Computed values

ferroelectric RbH2PO4 in Fdd2 | r2SCAN | maximum thickness-shear electromechanical coupling coefficient k² 0.5 % | maximum e_31,f of a clamped film 0.11 C/m2 | energy-harvesting figure of merit FOM_max 0.31 GPa
MgCd₄Te₅ in I4̄m2, #119 | r2SCAN+rVV10 and r2SCAN | maximum thickness-shear electromechanical coupling coefficient k² 0.7 % | maximum e_31,f of a clamped film 0.11 C/m2 | energy-harvesting figure of merit FOM_max 0.2 GPa
Ca₄SbPO in I4mm, #107 | r2SCAN | maximum thickness-shear electromechanical coupling coefficient k² 1.7 % | maximum e_31,f of a clamped film 0.30 C/m2 | energy-harvesting figure of merit FOM_max 0.5 GPa
Cu₂SiSe₂S in Cmc2₁, #36 | r2SCAN | maximum thickness-shear electromechanical coupling coefficient k² 0.4 % | maximum e_31,f of a clamped film 0.20 C/m2 | energy-harvesting figure of merit FOM_max 0.4 GPa
ordered inverse spinel magnesium gallate in P4₁22, #91 | r2SCAN | maximum thickness-shear electromechanical coupling coefficient k² 0.0 % | maximum e_31,f of a clamped film 0.02 C/m2 | energy-harvesting figure of merit FOM_max 0 GPa
MgZnO₂ in I4̄2d, #122 | r2SCAN | maximum thickness-shear electromechanical coupling coefficient k² 11.9 % | maximum e_31,f of a clamped film 0.79 C/m2 | energy-harvesting figure of merit FOM_max 10.2 GPa
La₃CuSiS₇ in P6₃, #173 | r2SCAN | maximum thickness-shear electromechanical coupling coefficient k² 3.2 % | maximum e_31,f of a clamped film 0.60 C/m2 | energy-harvesting figure of merit FOM_max 2.6 GPa
calcium niobium oxynitride in Pmc2₁, #26 | r2SCAN | maximum thickness-shear electromechanical coupling coefficient k² 26.8 % | maximum e_31,f of a clamped film 2.20 C/m2 | energy-harvesting figure of merit FOM_max 12.5 GPa
CaLaAl₃O₇ in Cmm2, #35 | r2SCAN | maximum thickness-shear electromechanical coupling coefficient k² 5.1 % | maximum e_31,f of a clamped film 0.69 C/m2 | energy-harvesting figure of merit FOM_max 4.3 GPa
half-Heusler HfCoSb in F4̄3m, #216 | r2SCAN | maximum thickness-shear electromechanical coupling coefficient k² 0.6 % | maximum e_31,f of a clamped film 0.39 C/m2 | energy-harvesting figure of merit FOM_max 0.71 GPa